pyrite-type N$_{2}$Si was studied in hybrid DFT (HSE06), where its atomic volume equals 7 Å3/atom.

monoclinic neodymium aluminum borate [C2/c] (for T = 600 K) was studied in DFT (r2SCAN), where its lattice thermal conductivity along the a axis within a single 100 nm grain equals 3.8 W m⁻¹ K⁻¹, its lattice thermal conductivity along the b axis within a single 100 nm grain equals 4.5 W m⁻¹ K⁻¹ and its intragrain lattice thermal conductivity along c for a grain size of 100 nm equals 2.8 W m⁻¹ K⁻¹.